Simulation summary

Ru5Si3 (space group #55) | DFT (PBEsol) | unit cell volume 204.0 Å³ | number of formula units Z 2
Fe5AlS8 (space group F-43m) | DFT (PBEsol) | unit cell volume 799.1 Å³ | number of formula units Z 4 | volume per atom 14.27 Å³
iridium(IV) sulfide (space group #62) | r2SCAN+D3 | unit cell volume 397.9 Å³ | number of atoms in the cell 24
GaAl3SbPAs2 (space group Amm2) | HSE06 hybrid DFT | unit cell volume 380.1 Å³ | number of formula units Z 2 | volume per atom 23.76 Å³
La2GeS (space group #166) | r2SCAN meta-GGA | unit cell volume (hexagonal axes, 12 atoms) 344.0 Å³ | volume per atom 28.67 Å³
Al5PtCo4 (space group #123) | r2SCAN meta-GGA | unit cell volume 120.5 Å³ | number of formula units Z 1
Ti2VSi2C5 (space group #156) | HSE06 hybrid DFT | unit cell volume (10 atoms) 115.5 Å³ | volume per atom 11.55 Å³
Zn2MgN2 (space group #164) | WC | unit cell volume 54.50 Å³ | number of atoms in the cell 5 | volume per atom 10.90 Å³
Cd2ZnAl3La6 (space group #65) | r2SCAN+D4+SOC | unit cell volume (24 atoms) 674.4 Å³ | volume per atom 28.10 Å³
hcp Hf (space group P63/mmc) | vdW-DF2 | unit cell volume 46.94 Å³ | number of atoms in the cell 2
InRh4ZrMg2 (space group #123) | LAK | unit cell volume (8 atoms) 132.5 Å³ | volume per atom 16.56 Å³
RuSiS4 (space group #65) | DFT (PBE) | unit cell volume (Z = 2) 211.8 Å³
PbMgEr6 (space group #225) | r2SCAN meta-GGA | unit cell volume (Z = 4) 899.8 Å³
Sn2Hf6Si (space group #189) | r2SCAN meta-GGA | unit cell volume (9 atoms) 188.5 Å³ | volume per atom 20.94 Å³
IrSbS (space group Pca21) | r2SCAN+rVV10 | unit cell volume (12 atoms) 221.9 Å³
lanthanum tetraboride (space group #127) | DFT (PBEsol) | unit cell volume (20 atoms) 219.4 Å³
SrMgGaGe2 (space group I-4m2) | r2SCAN meta-GGA | unit cell volume (Z = 2) 223.9 Å³ | volume per atom 22.39 Å³
BaBiN3 (space group Pm-3m) | HISS | unit cell volume (5 atoms) 79.49 Å³ | volume per atom 15.90 Å³
fluorite-type cobalt disilicide (space group #225) | DFT (PBEsol) | unit cell volume 151.1 Å³ | number of atoms in the cell 12
magnesium germanium nitride (space group #156) | MACE-MPA-0 (machine-learned potential) | unit cell volume 49.99 Å³ | number of formula units Z 1
Au2MnMg (space group #225) | PET-OMat-S (machine-learned potential) | unit cell volume 273.2 Å³ | number of atoms in the cell 16 | volume per atom 17.07 Å³
barium sulphite (space group #62) | SevenNet-l3i5 (machine-learned potential) | unit cell volume (20 atoms) 342.7 Å³
Cd2Hg2SeTe3 (space group #42) | r2SCAN meta-GGA | unit cell volume 1081 Å³ | number of formula units Z 4
NaMg2Zr2C (space group P-3m1) | r2SCAN meta-GGA | unit cell volume 131.2 Å³ | number of atoms in the cell 6
SnInNaS4 (space group #51) | r2SCAN meta-GGA | unit cell volume (Z = 2) 338.1 Å³
IrPrBr (space group #164) | r2SCAN+rVV10 | unit cell volume 169.8 Å³ | number of formula units Z 2 | volume per atom 28.30 Å³
ZnIn3PSe4 (space group P1) | r2SCAN meta-GGA | unit cell volume 245.3 Å³ | number of atoms in the cell 9
TiTaO4 (space group #65) | r2SCAN meta-GGA | unit cell volume (Z = 2) 135.1 Å³
CdH2F4 (space group #70) | SevenNet-l3i5 (machine-learned potential) | unit cell volume (56 atoms) 609.1 Å³ | volume per atom 10.88 Å³
M-niobia | r2SCAN meta-GGA | unit cell volume 1592 Å³ | number of atoms in the cell 112 | volume per atom 14.21 Å³
ordered CdGeS0.5Se0.5Te (space group #6) | rev-vdW-DF2 | unit cell volume (8 atoms) 201.6 Å³ | volume per atom 25.20 Å³
La5Mg (space group P4/mmm) | r2SCAN meta-GGA | unit cell volume (Z = 1) 218.2 Å³